Computed values

- trigonal BaMoWO6 (space group P312, trigonal): SOGGA cell volume V 136.0 Å³, number of atoms in the cell 9
- monoclinic Te (space group C2/m, monoclinic): DFT (LDA) unit cell volume 188.3 Å³, number of atoms in the cell 6
- Ca3As2 (space group P-3m1): BEEF-vdW (remark: doubtful: it relaxed to a cell whose proportions differ from the given one's by over 8%) cell volume (5 atoms) 146.8 Å³
- rhombohedral Ru (space group R-3m, rhombohedral): optB86b-vdW unit cell volume (hexagonal axes, 9 atoms) 122.3 Å³, volume per atom 13.59 Å³
- trigonal Rh3Cd2Sb (space group P-3m1, trigonal): DFT-PBEsol unit cell volume (6 atoms) 96.51 Å³, volume per atom 16.09 Å³
- tetragonal Mg2ZrCr (space group P4/nmm, tetragonal): DFT (r2SCAN) conventional cell volume (48 atoms) 971.0 Å³
- rhombohedral SrHgO2 (space group R-3m, rhombohedral): DFT (LDA) unit-cell volume (hexagonal axes) 224.7 Å³, number of formula units Z 3
- scheelite-type NaNdMo2O8: DFT (r2SCAN) unit cell volume 320.9 Å³, number of atoms in the cell 24
- chrysoberyl (BeAl2O4): DFT (r2SCAN) unit-cell volume 227.6 Å³, number of atoms in the cell 28, volume per atom 8.130 Å³
- Na2BaSi2N4 (space group C2): hybrid DFT (HSE06) unit cell volume 276.8 Å³, number of formula units Z 2
- TiRhPdCu (space group Pmmm): DFT (r2SCAN) unit-cell volume 54.99 Å³, number of formula units Z 1
- PbCSi6 (space group R3m): SevenNet-l3i5 (machine-learned potential) unit cell volume (hexagonal axes) 476.0 Å³, number of atoms in the cell 24
- monoclinic K3RbAu2P2 (space group Pm, monoclinic): DFT-PBEsol volume of the conventional unit cell 224.5 Å³, number of formula units Z 1
- trigonal IrCo4Ag (space group P3m1, trigonal): DFT (r2SCAN) volume of the unit cell 75.76 Å³, number of atoms in the cell 6
- MoPtPd (space group Imm2): DFT-PBEsol unit-cell volume (Z = 2) 88.09 Å³, volume per atom 14.68 Å³
- tetragonal AlBP2 (space group I-42d, tetragonal): r2SCAN+rVV10 unit cell volume 250.1 Å³, number of atoms in the cell 16
- orthorhombic CsSnF3 (space group Pnma, orthorhombic): PET-MAD-S 1.6 (machine-learned potential) unit cell volume 440.9 Å³, number of formula units Z 4, volume per atom 22.05 Å³
- cubic Co7Pt (space group Fm-3m, cubic): DFT (r2SCAN) volume of the unit cell 370.4 Å³, number of formula units Z 4
- trigonal SrVZnF6 (space group P312, trigonal): hybrid DFT (HSE06) conventional cell volume 132.0 Å³, number of formula units Z 1
- tetragonal AuCuSn (space group I4/mmm, tetragonal): DFT (r2SCAN) conventional cell volume (12 atoms) 217.5 Å³, volume per atom 18.12 Å³
- tetragonal Ta3Li2 (space group I4/mmm, tetragonal): HISS volume of the unit cell (Z = 2) 174.7 Å³
- Fe2Co2PtNi (space group P4mm): EAM (force field) unit cell volume 68.92 Å³, number of formula units Z 1
- trigonal Ga3N2P (space group P31m, trigonal): DFT (r2SCAN) volume of the conventional unit cell 168.8 Å³, number of formula units Z 2
- hexagonal LiO: MACE-MPA-0 (machine-learned potential) cell volume 69.46 Å³, number of atoms in the cell 8, volume per atom 8.683 Å³
- triclinic Na4FeAl3O8 (space group P1, triclinic): DFT (r2SCAN) unit cell volume 201.6 Å³, number of formula units Z 1
- monoclinic Ta5Mo2 (space group C2/m, monoclinic): DFT-PBEsol unit cell volume 236.6 Å³, number of atoms in the cell 14
- orthorhombic ordered Ga0.75Al0.25As (space group Amm2, orthorhombic): DFT-PBEsol unit cell volume (16 atoms) 368.2 Å³
- trigonal BaZnO2 (space group P3121, trigonal): rigid-ion Morse (force field) conventional cell volume (Z = 3) 204.9 Å³
- orthorhombic BaAg2ZrTe4 (space group Cmm2, orthorhombic): SevenNet-l3i5 (machine-learned potential) unit cell volume (Z = 2) 573.9 Å³
- antifluorite Rb2Te (space group Fm-3m): WC unit cell volume (Z = 4) 602.0 Å³
- tetragonal CsNa2SbS4 (space group I-42m, tetragonal): DFT (r2SCAN) cell volume V 481.6 Å³, number of atoms in the cell 16, volume per atom 30.10 Å³
- HfZrW2Si4 (space group Pmmm): PET-OMat-S (machine-learned potential) unit cell volume 129.0 Å³, number of formula units Z 1